Computed values

orthorhombic AlTh [Cmcm, No. 63] by DFT-r2SCAN -> states at Fermi level with spin-orbit coupling 0.67 per eV per atom
YPtZn [Cmcm] by DFT-r2SCAN -> bulk modulus 114 GPa
monoclinic HgCd$_2$Mg$_2$Te$_5$ [Cm, No. 8] by DFT (LDA) -> mean electron effective mass 0.08 electron masses
tetragonal ZnAu$_2$Sc$_2$Al$_3$ [P$\bar{4}$m2, No. 115] by optB86b-vdW (remark: doubtful: it includes the strain energy of another functional's geometry) -> formation energy -0.51 eV per atom
tetragonal Rh$_4$FeMg$_2$Ge [P4/mmm, No. 123], neutral Rh$_{Mg}$ (site 1 of 2), supercell size: 32 atoms, reference: pure elements by DFT-PBEsol -> formation energy 1.78 eV
monoclinic C$_4$H$_9$AsO$_4$S [Pc, No. 7] by r2SCAN+D3(BJ) -> computed band gap 4.31 eV
hexagonal PtRu$_9$ [P$\bar{6}$m2, No. 187] by DFT-r2SCAN -> density 13.35 g/cm³, mean distance to the nearest neighbour 2.631 Å, lattice constant a 2.715 Å, lattice constant c 21.52 Å, mean distance from the Pt site to its 12 nearest neighbours 2.746 Å
alpha-MnNaO$_2$ by r2SCAN+U -> bulk modulus 105 GPa
triclinic NpAg$_2$BaBr$_8$ [P$\bar{1}$, No. 2] by r2SCAN+rVV10 -> site moments (Np) 2.98 μB
tetragonal CdMgTe$_2$ [P$\bar{4}$m2, No. 115], neutral V$_{Cd}$, Cd-rich limit by r2SCAN+rVV10 -> change of net moment 0.0 μB
SrNb2O6 [P21/c], interstitial Sr, in the growth that favours it most by r2SCAN with HSE06 band edges (remark: further charges may be stable) -> formation energy with Fermi level at valence band top (charge +2) -5.91 eV, formation energy with Fermi level at valence band top (charge +1) -1.86 eV
rhombohedral Ga$_2$LiKCs$_4$F$_{12}$ [R$\bar{3}$m, No. 166] by DFT-r2SCAN -> gap slope with pressure 162 meV/GPa, computed gap slope with log volume -5.81 eV, computed least direct gap slope with log volume -5.81 eV, hydrostatic bulk modulus 35.9 GPa
TmAu2 [I4/mmm], (001) surface, ending in Au over Tm by DFT-r2SCAN -> outer atoms move out from slab middle (Au) -0.01 Å
orthorhombic Cu$_3$PdZr$_4$ [Pmm2, No. 25], (110)-oriented surface by DFT-r2SCAN -> surface energy 1.68 J/m²
Li2GaScO4 [I-4] by TASK (remark: doubtful) -> hole mass (harmonic mean over directions) 7.225 m_e
ScHfIrAg [F-43m] by DFT-r2SCAN -> formation energy -0.60 eV per atom
triclinic Y$_2$SrSi$_3$O$_{10}$ [P$\bar{1}$, No. 2] by BSE on r2SCAN -> linear dichroism of the O K edge 1.52 Mb, depth of the O K edge's first peak under the conduction band by the Bethe-Salpeter equation 1.2 eV
Ac5Np2O12 [P1] by r2SCAN+U -> energy above hull 72 meV/atom, density 8.57 g/cm³
rhombohedral CdS [R3m, No. 160] by r2SCAN+rVV10 and r2SCAN (remark: signs depend on the cell's orientation) -> piezoelectric strain coefficient (d15) -13.7 pC/N, piezoelectric strain coefficient (d22) -2.8 pC/N, piezoelectric strain coefficient (d31) -4.8 pC/N, piezoelectric strain coefficient (d33) 9.5 pC/N
monoclinic Zr$_4$HfO [C2/c, No. 15], (001)-oriented surface by r2SCAN+rVV10 -> work function 3.38 eV
tetragonal Cd$_2$TeSe [P$\bar{4}$m2, No. 115], Li$_{Cd}$, under the most favorable growth conditions for the defect by r2SCAN+rVV10 with HSE06 band edges -> formation energy with Fermi level at valence band top (charge +1) 1.75 eV, formation energy with Fermi level at valence band top (charge 0) 1.08 eV, formation energy with Fermi level at valence band top (charge -1) 1.14 eV
tetragonal GeSi$_2$ [I$\bar{4}$m2, No. 119], -1.2% uniaxial deformation along [001] by DFT-r2SCAN -> lattice constant a 3.910 Å, lattice constant c 16.30 Å, density 3.433 g/cm³, mean distance to the nearest neighbour 2.375 Å, shortest distance from Ge to its first shell of neighbours 2.389 Å, longest distance from Ge to its first shell of neighbours 2.393 Å
cubic InNi$_4$Y [F$\bar{4}$3m, No. 216] by DFT-r2SCAN -> states at the Fermi level 0.68 per eV per atom
tetragonal Al$_2$Cu$_2$PtRhTi$_2$ [P$\bar{4}$m2, No. 115] by DFT-r2SCAN -> mean interband ε2 from 800 to 2500 nm 20